Simulation summary

Ni₄Pt₃RuSi₈ in Pm by GGA-PBEsol → unit cell volume (16 atoms) 212.4 Å³, volume per atom 13.27 Å³
Pd₂ZrLaSb₂ in P3̄m1 by r2SCAN meta-GGA → unit-cell volume 136.0 Å³, number of atoms in the cell 6
SrGeAs₂O₈ in C2/m by vdW-DF-cx → volume of the unit cell (Z = 2) 317.3 Å³
InGaAl6As8 in Cm by HSE06 hybrid DFT → cell volume V (32 atoms) 751.8 Å³, volume per atom 23.49 Å³
Rh₂HfLi in Fm3̄m by GGA-PBEsol → conventional cell volume (Z = 4) 233.3 Å³, volume per atom 14.58 Å³
CuAu-ordered copper gallium disulfide by mBEEF → unit cell volume (Z = 1) 74.57 Å³
AlZn₄Ag₅ in R3̄m by r2SCAN meta-GGA → unit cell volume (hexagonal axes) 467.7 Å³, number of atoms in the cell 30
Ir2AuZn3 in P2/m by r2SCAN meta-GGA → conventional cell volume (Z = 1) 84.45 Å³
Al3BNP3 in Cm by HSE06 hybrid DFT → unit cell volume 248.4 Å³, number of atoms in the cell 16
Heusler Co₂MnSi in Fm3̄m by r2SCAN meta-GGA → unit cell volume (16 atoms) 174.1 Å³
Pb₂W in P6₂22 by GGA-PBEsol → unit-cell volume 195.0 Å³, number of atoms in the cell 9, volume per atom 21.67 Å³
ScGa₃O₆ in R32 by MACE-MPA-0+D3(BJ) (machine-learned potential) → cell volume V (hexagonal axes) 618.0 Å³, number of atoms in the cell 60, volume per atom 10.30 Å³
Tl2IBr in I41/amd by r2SCAN meta-GGA → volume of the conventional unit cell 651.7 Å³, number of formula units Z 4
PrOs2 in P63/mmc by r2SCAN meta-GGA → unit-cell volume 227.6 Å³, number of formula units Z 4
Ti₂Te₅S in Pm by r2SCAN+D3(BJ) → unit cell volume 206.5 Å³, number of formula units Z 1, volume per atom 25.81 Å³
URb₂Cl₅F in Cm by r2SCAN+U → conventional cell volume (Z = 2) 567.2 Å³, volume per atom 31.51 Å³